formula	space group	functional	remark	magnetic moment [μB per formula unit]
AlFeGa	#131	r²SCAN+SOC	not the ground state	1.51
Gd2LuNO5Ti	#36	DFT-r2SCAN	the magnetic order is undecided	0.00
Na2S4W	#121	r²SCAN+rVV10	-	0.00
Nd3O12Tl3W	#146	DFT-r2SCAN	4f moments left out	0.00
L10 CrPt	-	DFT-PBE	-	3.0
AlN2Nb	#194	DFT-r2SCAN	-	0.00
ClFeO4W	#129	r²SCAN+U+rVV10	-	0.00
CoCu4Ge2S7	#5	DFT-r2SCAN	-	0.00